Calculations on Cu<sub>3</sub>RuS<sub>4</sub> (space group I-42m) with r2SCAN yield a quadrupole coupling size (S) of 9.56 MHz and a highest NQR line (S) of 4.79 MHz.
Calculations on Co<sub>2</sub>Cu<sub>3</sub>Ni<sub>4</sub>Pt (space group C2) with r2SCAN yield an energy of formation of 0.02 eV per atom.
With HSE06, with r²SCAN's spin-orbit correction, we obtain for InSb3Se6 (space group R3m) a calculated band gap in the photodiode of 0.43 eV.
Calculations on Hf<sub>2</sub>Mn<sub>5</sub>Mo<sub>3</sub>Zr<sub>2</sub> (space group P-6m2) (double counting: fixed, kelvin: 600) with PBEsol+DMFT at 600 K with a fixed double counting yield a magnetic ions' share of the states at the poorer edge of the gap by DMFT, taken as 0 if there is no gap or a wide band sets it of 0.00 %.
Calculations on monoclinic MoO<sub>6</sub>Y<sub>2</sub> (600 K) with r2SCAN yield a lattice thermal conductivity of 1.9 W/(m K), an isotopically pure lattice thermal conductivity of 1.9 W/(m K), a lattice thermal conductivity in 100 nm grains of 1.8 W/(m K), a lattice thermal diffusivity of 0.65 mm²/s, an isochoric heat capacity of 3.00 MJ/(m³ K) and a heat capacity weighted anharmonic linewidth percent of frequency of 5.0.
Calculations on Li2TaO3 (space group P21/m) with r2SCAN yield an energy of formation of -2.56 eV per atom.
Calculations on chalcopyrite GaAlAs2 (space group I-42d) with r2SCAN yield an elastic constant (C11) of 117 GPa, an elastic constant (C12) of 52.9 GPa, an elastic constant (C13) of 52.9 GPa, an elastic constant (C33) of 117 GPa, an elastic constant (C44) of 59.1 GPa and an elastic constant (C66) of 58.9 GPa.
With mBEEF, we obtain for B2 LuZn (space group Pm-3m) a calculated band gap of 0.00 eV.
With HSE06, we obtain for B<sub>2</sub>GaP<sub>2</sub>Sb (space group P3m1) (remark: doubtful: it includes the strain energy of another functional's geometry) an energy of formation of -0.01 eV per atom.
With r2SCAN, we obtain for Mn<sub>6</sub>Sn<sub>6</sub>Tb (space group P6/mmm) a shear modulus of 48.3 GPa, a Young's modulus of 114 GPa, a Poisson ratio of 0.18, a density of 7.79 g/cm³, a hydrostatic bulk modulus of 59.0 GPa and a universal anisotropy index of 0.05.
Calculations on Fm-3m TiN(100) on P213 FeSi(110), fit 3 with r²SCAN+rVV10 (remark: this method failed a lab check: work of separation) yield a work of separation of 1.86 J/m².
Calculations on GaSn<sub>3</sub>V<sub>12</sub> (space group Pmmm) with r2SCAN yield a calculated band gap of 0.00 eV.
With MACE-MPA-0 (machine-learned potential), we obtain for GaHg<sub>2</sub>LiTe<sub>4</sub> (space group I-42m) a shear modulus (Hill average) of 11.69 GPa, a Young's modulus (Hill average) of 30.62 GPa, an elastic constant C11 of 36.77 GPa, an elastic constant C12 of 21.74 GPa, an elastic constant C13 of 22.35 GPa and an elastic constant C33 of 34.90 GPa.
Calculations on Mn1 Ni1 Sc1 Si2 (space group I4̄m2) with r2SCAN yield a states at the Fermi level of 0.46 per eV per atom.
With HSE06+D3(BJ), we obtain for ScICl (space group C2/m) a calculated band gap of 0.00 eV.
Calculations on GeMnOS (space group P4/nmm) with r2SCAN yield an electrons per atom (filled shells, O 2p) of 5.2, a band centre from the Fermi level (filled shells, O 2p) of -5.69 eV, an electrons per atom (filled shells, S 3p) of 4.5 and a band centre from the Fermi level (filled shells, S 3p) of -4.93 eV.